First-principles data

HfZnN2 in No. 122, sulfur substituting for nitrogen, substituted fraction x = 1/16
functional: r2SCAN+rVV10
substitution energy: 1.3 eV

(1 0 -1) Gd2B4O9 surface in No. 2, BO termination above O
functional: r2SCAN
filled surface states above valence top: 0.29 eV
empty surface states below conduction bottom: 0.11 eV
tensile surface stress averaged over directions: 1.7 N/m

Cs2TlGaCl6 in Fm-3m
functional: r2SCAN+rVV10 shifted to the HSE06 gap
refractive index at long wavelengths: 1.85
electronic permittivity: 3.43
refractive index at 589 nm: 1.91
Abbe number: 19
onset of direct absorption at 1 per μm: 3.97 eV
computed onset above band gap: 0.74 eV

Ru2CaO6 in No. 162
functional: r2SCAN
net magnetic moment: 0.0 μB/atom